First-principles data

Zn₂Hg₂SeS₃ (No. 1) | HSE | lowest zone-center optical phonon frequency (negative if imaginary): 26.66 cm⁻¹
MgNb₂Ni₃ (No. 123) | HSE | lowest zone-center optical phonon frequency (negative if imaginary): 95.16 cm⁻¹
In4GaAs4Sb (R3m) | GGA-PBEsol | lowest zone-center optical phonon frequency (negative if imaginary): 26.93 cm⁻¹
KNaCdO₂ (No. 12), at the lattice parameters of RbNaCdO₂ | r²SCAN | lowest zone-center optical phonon frequency (negative if imaginary): 48.39 cm⁻¹
ordered Zr₀.₅Hf₀.₅N (No. 156) | PET-OMat-S (machine-learned potential) | lowest zone-center optical phonon frequency (negative if imaginary): 68.03 cm⁻¹
InGa₂AlSb₄ (No. 156) | r²SCAN | lowest zone-center optical phonon frequency (negative if imaginary): 32.59 cm⁻¹ | κ_l,avg (300 K): 15.97 W/m-K | lattice thermal conductivity perpendicular to the c axis at 300 K: 18.05 W/m-K | orientation-averaged phonon thermal conductivity at 300 K for isotopically pure material: 16.19 W/m-K
Mg2Cd3S5 (R3m) | r²SCAN | lowest zone-center optical phonon frequency (negative if imaginary): 31.48 cm⁻¹ | average electronic part of the relative permittivity: 4.707 | isotropically averaged refractive index n(λ → ∞): 2.170 | birefringence (n_e − n_o): -0.013
CoAsO₄ (No. 12) | HSE06+D3(BJ) | lowest zone-center optical phonon frequency (negative if imaginary): 253.1 cm⁻¹
Ti₂ZnGe₃ (No. 38) | PET-OMat-S (machine-learned potential) | lowest zone-center optical phonon frequency (negative if imaginary): 85.40 cm⁻¹
VCu₃ (No. 139), at the lattice parameters of VNi₃ | r²SCAN | lowest zone-center optical phonon frequency (negative if imaginary): 215.2 cm⁻¹
CoTiO₃ (No. 62) | PET-OMat-S (machine-learned potential) | lowest zone-center optical phonon frequency (negative if imaginary): -141.7 cm⁻¹
In₂BP₃ (No. 119) | PET-OMat-S (machine-learned potential) | lowest zone-center optical phonon frequency (negative if imaginary): 57.15 cm⁻¹
TaGaP (No. 129), at the lattice parameters of TaSiP | GGA-PBEsol | lowest zone-center optical phonon frequency (negative if imaginary): 97.74 cm⁻¹
Cd₂ZnO₃ (No. 9), external pressure of 5 GPa | r²SCAN | lowest zone-center optical phonon frequency (negative if imaginary): 38.58 cm⁻¹
HfRuIrSi₂ (No. 119) | HSE | lowest zone-center optical phonon frequency (negative if imaginary): 71.02 cm⁻¹
Cu₂CdSnS₂Te₂ (No. 42), external pressure of 1 GPa | GGA-PBEsol | lowest zone-center optical phonon frequency (negative if imaginary): 41.38 cm⁻¹
MgZnHg₂S₄ (No. 121) | HSE | lowest zone-center optical phonon frequency (negative if imaginary): 37.04 cm⁻¹
In₂Ga₂PAs₃ (No. 156), external pressure of 6 GPa | PBEsol+D3(BJ) | lowest zone-center optical phonon frequency (negative if imaginary): 23.90 cm⁻¹
CsNO2 (C2) | HSE | lowest zone-center optical phonon frequency (negative if imaginary): 53.75 cm⁻¹
Ag2CuAl3 (P3m1) | PET-MAD-S 1.6 (machine-learned potential) | lowest zone-center optical phonon frequency (negative if imaginary): 47.25 cm⁻¹
B2 NiMn (No. 221), +4.5% strain applied along the [111] axis | HSE | lowest zone-center optical phonon frequency (negative if imaginary): 212.7 cm⁻¹
VS₂ (No. 205) | MACE-MPA-0 (machine-learned potential) | lowest zone-center optical phonon frequency (negative if imaginary): 117.2 cm⁻¹
InGa (P4/mmm) | GGA-PBEsol | lowest zone-center optical phonon frequency (negative if imaginary): 81.23 cm⁻¹
NaH2N (P-421m) | HSE06+D3 | lowest zone-center optical phonon frequency (negative if imaginary): 137.6 cm⁻¹